Calculated properties

| formula | space group | system | functional | Cu binding energy (one added atom) [eV] | partial atomic volume of a single added Cu atom [Å³] | Δμ_tot of the cell upon incorporation of a single Cu atom [Bohr magnetons] |
|---|---|---|---|---|---|---|
| YAl3N4 | Cm | interstitial Cu | LDA | -3.25 | 20.9 | 0.00 |